DFT results

KC [Immm] was studied in PET-OMat-S (machine-learned potential), where its volume of the conventional unit cell equals 214.9 Å³ and its number of formula units Z equals 4.
Within r2SCAN, W₄GeSi₇ [P4/mmm] is found to have a cell volume V of 165.6 Å³, a number of formula units Z of 1 and a volume per atom of 13.80 Å³.